Computed values

Formula, Space group, Functional, Calculated band gap [eV], experiment
Ba4InGa5Si2, Imm2, optB86b-vdW, 0.0, -
BiZn₇O₃F₁₃, P2₁/m, DD-r2SCANH with spin-orbit coupling, 3.8, -
SnGeO₄, I-4, SCAN0, 5.7, -
kesterite-type Cu₂ZnSiS₄, -, HSE12s, 3.3, "Cu2ZnSiS4 (α, orthorhombic): band gap 3.04 eV"
Gd₂CoZnAs₂O₂, P-4m2, DFT-HSE06, 1.1, -
C14H8O4, P21/c, r2SCAN+rVV10, 1.7, -
C₈H₉NOS, P-1, HSE06+D3, 4.6, -
YInTe2, P3m1, DFT-HSE06, 1.0, -